Computed values

TaV3O10 [P1] / PBEsol+U (remark: doubtful: it includes the strain energy of another functional's geometry) / mixing energy relative to Ta2O5 and V2O5 in the C2/c structure 7.305 meV/atom